Simulation summary

[PBEsol] ordered W0.25Mo0.75N [#10]: unit-cell volume = 78.56 Å³, number of atoms in the cell = 8, volume per atom = 9.819 Å³
[PBE] WNbGeSi3 [#99]: cell volume (6 atoms) = 87.78 Å³, volume per atom = 14.63 Å³
[EAM (force field)] PdCo3 [#123]: unit cell volume (4 atoms) = 48.89 Å³
[PET-MAD-S 1.6 (machine-learned potential)] K6NbPSe8 [#146]: conventional cell volume (hexagonal axes) = 1532 Å³, number of formula units Z = 3